## YbPdH3 (space group Pm-3m)
r2SCAN results
reflectance at 450 nm: 30 %
reflectance at 550 nm: 31 %
reflectance at 633 nm: 25 %
reflectance at 650 nm: 27 %

## Al$_{2}$Pd$_{3}$Sr (space group P6/mmm)
r2SCAN results
reflectance at 450 nm: 54 %
reflectance at 550 nm: 70 %
reflectance at 633 nm: 74 %
reflectance at 650 nm: 74 %

## CaPt$_{3}$ (space group R$\bar{3}$m)
r2SCAN results
reflectance at 450 nm: 56 %
reflectance at 550 nm: 64 %
reflectance at 633 nm: 64 %
reflectance at 650 nm: 65 %

## AgHf$_{3}$ (space group Pm$\bar{3}$n)
r2SCAN results
reflectance at 450 nm: 56 %
reflectance at 550 nm: 68 %
reflectance at 633 nm: 68 %
reflectance at 650 nm: 68 %